When In2Te (100) in C2/m (12.5 Å thin film) is calculated with mBEEF, the work function is 4.19 eV.
We ran r²SCAN on Ti6Ir7Al16 (110) in Fm-3m (top layer TiAl2 (out of Ti2Al2), then 2 Al) and found that its work function is 4.56 eV.